r2SCAN+rVV10 gives ordered Ba0.5Sr0.5S in P4/nmm, tetragonal a vibrational entropy (50 K) of 8.6 J/(mol K), a vibrational entropy (100 K) of 26.8 J/(mol K), a vibrational entropy (200 K) of 55.0 J/(mol K), a vibrational entropy (298 K) of 73.4 J/(mol K), a vibrational entropy (600 K) of 107.6 J/(mol K) and a vibrational entropy (1000 K) of 132.8 J/(mol K).

PBEsol+DMFT gives a (10-11)-oriented surface of Co2CuSn4 intermetallic in R-3m, rhombohedral (3.5 Å film) an electronic heat capacity coefficient γ of 17.962 mJ/(mol K²).

r2SCAN meta-GGA predicts that Sc6InGa in P4/mmm has an energy above hull of 39 meV/atom, a cohesive energy of 4.03 eV/atom, a states at Fermi level of 0.63 per eV per atom, an unenhanced Sommerfeld coefficient of 11.92 mJ/(mol K²) and a density of 4.26 g/cm³.

r2SCAN meta-GGA gives the tantalum sulfide Ta3S2 in Aem2, orthorhombic a vibrational entropy (50 K) of 11.5 J/(mol K), a vibrational entropy (100 K) of 42.5 J/(mol K), a vibrational entropy (200 K) of 101.0 J/(mol K), a vibrational entropy (298 K) of 143.5 J/(mol K), a vibrational entropy (600 K) of 226.0 J/(mol K) and a vibrational entropy (1000 K) of 288.5 J/(mol K).

r2SCAN meta-GGA predicts that Ba3Rh4Cu2 intermetallic in C2/m, monoclinic has an energy above hull of 8 meV/atom, a cohesive energy of 4.12 eV/atom, a states at Fermi level of 0.54 per eV per atom, an unenhanced Sommerfeld coefficient of 11.52 mJ/(mol K²) and a density of 7.55 g/cm³.

r2SCAN+rVV10 predicts that the copper indium aluminum telluride Cu2InAlTe4 in I-4, tetragonal has a vibrational entropy (50 K) of 53.6 J/(mol K), a vibrational entropy (100 K) of 132.8 J/(mol K), a vibrational entropy (200 K) of 246.4 J/(mol K), a vibrational entropy (298 K) of 320.8 J/(mol K), a vibrational entropy (600 K) of 456.8 J/(mol K) and a vibrational entropy (1000 K) of 557.6 J/(mol K).

r2SCAN+rVV10 predicts that C4H7NO4 in P21 has a vibrational entropy (50 K) of 16 J/(mol K), a vibrational entropy (100 K) of 50 J/(mol K), a vibrational entropy (200 K) of 109 J/(mol K), a vibrational entropy (298 K) of 160 J/(mol K), a vibrational entropy (600 K) of 293 J/(mol K) and a vibrational entropy (1000 K) of 432 J/(mol K).

r2SCAN meta-GGA gives ScMgHf intermetallic in P4/nmm, tetragonal an energy above hull of 15 meV/atom, a cohesive energy of 4.04 eV/atom, a states at Fermi level of 0.71 per eV per atom, an unenhanced Sommerfeld coefficient of 5.04 mJ/(mol K²), a density of 5.97 g/cm³ and a formation energy with spin-orbit coupling of -0.014 eV/atom.

r2SCAN meta-GGA gives YRhAs in P-62m an energy above hull of 47 meV/atom, a cohesive energy of 5.37 eV/atom, a states at Fermi level of 0.65 per eV per atom, an unenhanced Sommerfeld coefficient of 4.56 mJ/(mol K²) and a density of 8.05 g/cm³.

r2SCAN+rVV10 predicts that olivine-type Ca2GeS4 has a vibrational entropy (50 K) of 18.9 J/(mol K), a vibrational entropy (100 K) of 61.6 J/(mol K), a vibrational entropy (200 K) of 142.8 J/(mol K), a vibrational entropy (298 K) of 202.3 J/(mol K), a vibrational entropy (600 K) of 317.8 J/(mol K) and a vibrational entropy (1000 K) of 405.3 J/(mol K).

r2SCAN+rVV10 gives In12Sn2Bi7 intermetallic in P-6, hexagonal an energy above hull of 104 meV/atom, a cohesive energy of 2.61 eV/atom, a states at Fermi level of 0.45 per eV per atom, an unenhanced Sommerfeld coefficient of 22.1 mJ/(mol K²), a density of 8.44 g/cm³ and a formation energy with spin-orbit coupling of 0.074 eV/atom.

PBEsol+DMFT predicts that a (110) thin film of tungsten ruthenium silicide WRu2Si (about 8 Å thick (on the ordered crystal's own axes), with Fe for the outermost Ru) has an electronic heat capacity coefficient γ of 25.096 mJ/(mol K²).